Computed values

We ran hybrid DFT (HSE06) on a F-for-O substitution in Ga2Al2As2O9 in #55 (Wyckoff position 2c at (0, 0.5, 0)) and found that its charge-state transition level (+/-) referenced to the VBM is 3.88 eV and its charge-state transition level (+/-) under the CBM is 1.12 eV.

When Li2AgZrF8 in #82 is calculated with DFT (r2SCAN), the E above hull is 42 meV atom⁻¹, the cohesive energy per atom is 4.62 eV per atom and the mass density is 4.42 g cm⁻³.

When Hf2ON2 in #1 is calculated with hybrid DFT (HSE06) (remark: without LO-TO splitting), the highest-frequency Γ mode without LO–TO splitting is 804 1/cm.

We ran r2SCAN+rVV10 shifted to the HSE06 gap on BaSn2S3 in C2/c and found that its calculated absorption edge offset above Eg is 0.26 eV, its direct absorption edge (α = 10 μm⁻¹) is 2.23 eV, its α_dir(589 nm) is 7.2 per μm and its maximum theoretical PV efficiency for a 0.5-micrometer-thick absorber (direct absorption only) is 23.6 %.